crystal & symmetry & functional & result \\
\hline
Ga5InFe2Zr8 & I4/mmm, #139 & PBEsol & cell volume 572.8 Å³; number of formula units Z 2; volume per atom 17.90 Å³ \\
V2GdNdO6 & P4/mmm, #123 & PBE & cell volume (Z = 1) 114.2 Å³; volume per atom 11.42 Å³ \\
V2NbTiN4 & P4/mmm, #123 & PBEsol & cell volume (8 atoms) 74.08 Å³ \\
Mo4Ta8LiN16 & P4/mmm, #123 & r²SCAN+rVV10 & cell volume 305.1 Å³; number of formula units Z 1; volume per atom 10.52 Å³ \\